Computed values

PbHf0.5Zr0.5O3/LaLuO3 interface (substrate: PbHf0.5Zr0.5O3(001)) / a dielectric-dependent hybrid + spin-orbit coupling (remark: this method failed a lab check: barrier for electrons) / electron barrier from PbHf0.5Zr0.5O3 into LaLuO3 2.775 eV